Computed values

orthorhombic Li4Cu2AsP in Pmn2_1
functional: r2SCAN, harmonic, at constant volume
harmonic heat capacity CV at 298 K (r2SCAN): 176.8 J/(mol K)

monoclinic ZnAs2O4 in P2_1/c
functional: r2SCAN+rVV10
vibrational contribution to the entropy at 50 K: 16.8 J/(mol K)
vibrational contribution to the entropy at 100 K: 49.0 J/(mol K)
vibrational contribution to the entropy at 200 K: 108.5 J/(mol K)
vibrational contribution to the entropy at 298 K: 156.8 J/(mol K)
vibrational contribution to the entropy at 600 K: 261.8 J/(mol K)
vibrational contribution to the entropy at 1000 K: 346.5 J/(mol K)

monoclinic RhPt6In in C2/m
functional: r²SCAN
energy above the hull (EAH): 49 meV per atom
cohesive energy per atom: 5.42 eV atom⁻¹
D(EF): 1.05 per eV per atom
unenhanced Sommerfeld coefficient γ: 19.84 mJ/(mol K²)
ρ: 18.45 g/cm3
DFT+SOC formation energy: -0.169 eV atom⁻¹

AuInAl in P4/nmm
functional: r2SCAN, harmonic
ω_upper/ω_lower of the lowest phonon gap (r2SCAN, 1 if none): 1.31
zero-point energy (r2SCAN): 27.5 meV per atom
r2SCAN vibrational entropy at 298 K: 114.0 J/(mol K)

monoclinic La2Cu(SeO3)4 in P2_1/c
functional: r²SCAN
vibrational contribution to the entropy at 50 K: 51 J/(mol K)
vibrational contribution to the entropy at 100 K: 146 J/(mol K)
vibrational contribution to the entropy at 200 K: 315 J/(mol K)
vibrational contribution to the entropy at 298 K: 448 J/(mol K)
vibrational contribution to the entropy at 600 K: 732 J/(mol K)
vibrational contribution to the entropy at 1000 K: 961 J/(mol K)

tetragonal HfFeGa5 in P4/mmm, -3.6% uniaxial strain along [100]
functional: PBEsol+DMFT
Sommerfeld constant: 6.405 mJ/(mol K²)

tetragonal Ir2AgB2 in I4/mmm
functional: r²SCAN
energy above the hull (EAH): 102 meV per atom
cohesive energy per atom: 6.01 eV atom⁻¹
D(EF): 0.25 per eV per atom
unenhanced Sommerfeld coefficient γ: 2.90 mJ/(mol K²)
ρ: 14.13 g/cm3
DFT+SOC formation energy: -0.094 eV atom⁻¹

AgAl7 in R-3m
functional: r²SCAN
energy above the hull (EAH): 8 meV per atom
cohesive energy per atom: 3.50 eV atom⁻¹
D(EF): 0.33 per eV per atom
unenhanced Sommerfeld coefficient γ: 6.16 mJ/(mol K²)
ρ: 3.83 g/cm3